Crystal; Functional; Work of separation (WoS) [J/m2]; Shortest interatomic distance across the interface [Å]; Interface dipole [eV]
I-42d SiO2(110) on F-43m BeTe(100); r²SCAN+rVV10; 1.19; 1.47; 0.970
Fm-3m PbTe(100) on C2/c Y2SiO5(10-1); r²SCAN+rVV10; 0.77; 2.49; 0.04